monoclinic MgB10H8 (space group C2/c, #15) | r2SCAN | total spin moment 0.00 μB per formula unit
rhombohedral AgCrTe2 (space group R3m, #160) | LDA (VWN) (remark: other calculations of this phase find no net moment) | magnetic moment 3.02 μB/formula unit
CsNa2Li(N3)4 (space group C2) | r2SCAN | magnetic moment per formula unit 0.00 μB
rhombohedral VPbO2 (space group R-3m, #166) | LDA (remark: another spin order may be lower) | magnetic moment 1.69 μB per formula unit
monoclinic PbHgI4 (space group Cm, #8) | optB86b-vdW | magnetic moment per formula unit 0.00 μB
orthorhombic Th2NiC (space group Cmcm, #63) | r2SCAN | total spin moment 0.00 μB/formula unit
orthorhombic NaBeF3 (space group P212121, #19) | r²SCAN+rVV10 | total spin moment 0.00 μB per formula unit
cubic KBiSe2 (space group Fd-3m, #227) | r²SCAN+rVV10 | magnetic moment 0.00 μB per formula unit
rhombohedral NiOs2O6 (space group R3, #146) | r²SCAN+U | magnetic moment 2.00 μB/formula unit
tetragonal W2FeB2 (space group P4/mbm, #127) | r2SCAN | total spin moment per formula unit 0.00 μB
tetragonal BaAs2N4 (space group I422, #97) | HSE06 | total magnetic moment 0.00 μB per formula unit
Sc2TiPt3 (space group Immm) | PBEsol | magnetic moment per formula unit 0.00 μB
PbPtO2 (space group Imma) | r2SCAN | total magnetic moment per formula unit 0.00 μB
hexagonal MoCo5 (space group P-62m, #189) | r²SCAN+SOC (remark: doubtful) | total magnetic moment 6.53 μB per formula unit
NiPd6Ga (space group P4/mmm) | r2SCAN | total magnetic moment 0.00 μB per formula unit
PrH3 (space group C2/m) | r2SCAN (remark: 4f moments left out) | magnetic moment 0.00 μB/formula unit
cubic PdHg (space group Pm-3m, #221) | r2SCAN | total spin moment 0.00 μB per formula unit
cubic UN (space group Fm-3m, #225) | PBEsol | total spin moment 1.11 μB/formula unit
B19 AuCd | r2SCAN | total spin moment per formula unit 0.00 μB
tetragonal MnCu3As2 (space group P4mm, #99) | r2SCAN (remark: the magnetic order is undecided) | magnetic moment per formula unit 4.24 μB
Fe3Ge (space group Pm-3m) | PBE | total magnetic moment per formula unit 6.39 μB
trigonal BeCHF2 (space group P-3m1, #164) | r²SCAN+rVV10 | total magnetic moment per formula unit 0.00 Bohr magnetons
tetragonal CsRh2P2 (space group I4/mmm, #139) | r²SCAN+rVV10 | magnetic moment 0.00 μB/formula unit
orthorhombic NdNiAl (space group Pnma, #62) | r2SCAN (remark: 4f moments left out) | total magnetic moment per formula unit 0.00 Bohr magnetons